Crystal	Space group	Method	Result
Cs$_2$Hg$_3$Sn$_2$	I2$_1$3	r2SCAN	cell volume 1202 Å³; number of formula units Z 4
AgFe6VO12	P-1	PBE+U	cell volume 211.8 Å³; number of formula units Z 1
Ba$_2$Sr$_2$AsSbBr$_2$	P2/m	optB88-vdW	cell volume 302.9 Å³; number of atoms in the cell 8
cubic pyrochlore yttrium pyrogermanate	-	r2SCAN	cell volume (Z = 8) 974.2 Å³
ZrVRu$_2$	P4/mmm	HSE12s	cell volume 62.24 Å³; number of atoms in the cell 4
SrRuFeO6	P312	HSE06	cell volume 117.2 Å³; number of atoms in the cell 9
cubic lanthanum gallate	-	PBEsol	cell volume 57.79 Å³; number of atoms in the cell 5; volume per atom 11.56 Å³
SnSi$_3$Ge$_4$	P-43m	GFN1-xTB (tight binding)	cell volume 192.6 Å³; number of formula units Z 1
BaRhCoP2	I-4m2	LDA	cell volume (Z = 2) 178.0 Å³
ZrTaSi	P4/nmm	r2SCAN	cell volume (Z = 2) 108.9 Å³
YPt$_2$In	P6$_3$/mmc	PBEsol	cell volume 157.8 Å³; number of formula units Z 2; volume per atom 19.73 Å³
PbB$_2$Se$_3$S	C2	WC	cell volume (14 atoms) 291.2 Å³
Na3AsS4	I-43m	r2SCAN	cell volume (Z = 2) 346.7 Å³
MgPb$_2$Sn$_2$Te$_5$	R3m	PET-OMAD-S (machine-learned potential)	cell volume (hexagonal axes) 928.2 Å³; number of formula units Z 3
Y$_4$SeTe$_2$	R-3m	LDA	cell volume (hexagonal axes) 566.7 Å³; number of formula units Z 3; volume per atom 26.99 Å³
SnSc2Se2Te2	P1	SevenNet-0+D3(BJ) (machine-learned potential)	cell volume 380.2 Å³; number of atoms in the cell 14
PbTiO$_2$Te	P4/mmm	r2SCAN	cell volume 92.83 Å³; number of formula units Z 1; volume per atom 18.57 Å³
InP (indium phosphide)	Cmc2$_1$	LDA	cell volume 197.3 Å³; number of atoms in the cell 8
ordered Cd$_{0.25}$Mg$_{0.75}$S	Pmm2	r2SCAN	cell volume 186.1 Å³; number of atoms in the cell 8
Sn (tin)	P6$_3$/mmc	GFN1-xTB (tight binding)	cell volume 275.8 Å³; number of atoms in the cell 8
Li$_2$PbCl$_6$	C2/m	r2SCAN+rVV10	cell volume (18 atoms) 420.1 Å³
Hg$_2$Mn$_3$O$_8$	C2/m	r2SCAN+U	cell volume 304.5 Å³; number of formula units Z 2
LiV$_2$O$_4$ spinel	-	r2SCAN	cell volume (56 atoms) 553.3 Å³
Ba2RhO5	Pnma	r2SCAN	cell volume (32 atoms) 477.8 Å³; volume per atom 14.93 Å³
Ta$_3$HfC$_4$	I4/mmm	rev-vdW-DF2	cell volume (Z = 2) 182.3 Å³
Sc$_2$Ni$_2$Sn	Cmmm	PBEsol	cell volume 169.3 Å³; number of atoms in the cell 10; volume per atom 16.93 Å³
Ti$_3$MoAl$_2$	P-3m1	r2SCAN	cell volume (Z = 1) 95.64 Å³
HfNiTi$_2$Si$_4$	Pm	PET-OMat-S (machine-learned potential)	cell volume (8 atoms) 123.0 Å³
In2BiPO8	Immm	r2SCAN	cell volume (24 atoms) 278.8 Å³
CaNiCu$_4$	P-6m2	SevenNet-0 (machine-learned potential)	cell volume 88.65 Å³; number of formula units Z 1
TiMo$_2$Ni	R-3m	PET-OMat-S (machine-learned potential)	cell volume (hexagonal axes, Z = 3) 179.5 Å³; volume per atom 14.96 Å³
BaSrAl	Cmcm	r2SCAN	cell volume 535.7 Å³; number of formula units Z 4